Computed values

CsBaSiO₃(OH) (P2₁, #4)
functional: r²SCAN
conventional cell volume: 287.2 Å³
number of formula units Z: 2

TaSn (P6₃/mmc, #194)
functional: GGA-PBEsol
unit cell volume (4 atoms): 106.8 Å³

Ba₂GaO₄ (I4/mmm, #139)
functional: DFT-LDA
cell volume (14 atoms): 202.5 Å³
volume per atom: 14.46 Å³

Li₃Cr₂TcO₆ (C2/m, #12)
functional: r2SCAN+rVV10
cell volume V: 211.9 Å³
number of atoms in the cell: 24
volume per atom: 8.830 Å³

ordered In₀.₅Ga₀.₅Se (R3m, #160)
functional: HSE06+D3
conventional cell volume (hexagonal axes): 310.2 Å³
number of atoms in the cell: 12

ordered Sr₀.₅Ca₀.₅SnO₃ (P4/mmm, #123)
functional: CHGNet 0.3.0 (machine-learned potential)
cell volume V (10 atoms): 137.1 Å³

SrCa₃Pt (Pm3̄m, #221)
functional: GGA-PBEsol
unit-cell volume (5 atoms): 179.7 Å³
volume per atom: 35.94 Å³

SrLa₁₆Au₂₄Al₇ (Cm, #8)
functional: GGA-PBEsol
volume of the unit cell (96 atoms): 2255 Å³

In4P2AsSb (R3m)
functional: MACE-MPA-0+D3(BJ) (machine-learned potential)
volume of the conventional unit cell (hexagonal axes): 686.3 Å³
number of formula units Z: 3

Li2MgGa3 (R-3m)
functional: r²SCAN
unit cell volume (hexagonal axes): 596.9 Å³
number of atoms in the cell: 36

BaC₄O₄ (I4/mcm, #140)
functional: r²SCAN
unit cell volume (Z = 4): 504.0 Å³
volume per atom: 14.00 Å³

RaPdAs (P63/mmc)
functional: r²SCAN
conventional cell volume (6 atoms): 166.0 Å³